DFT results

| compound | case | theory | remark | (+1/+2) CTL above the VBM [eV] | (+1/+2) CTL below the CBM [eV] | (0/+1) CTL above the VBM [eV] | (0/+1) CTL below the CBM [eV] |
|---|---|---|---|---|---|---|---|
| orthorhombic CsAgCl$_{2}$ | vanadium substitutional on Ag | r²SCAN+rVV10 with HSE06 band edges | further charges may be stable | 0.92 | 2.87 | 3.03 | 0.76 |